CdZnTeSe in R3m; HSE06+SOC; intrinsic S at 900 K: -473 μV/K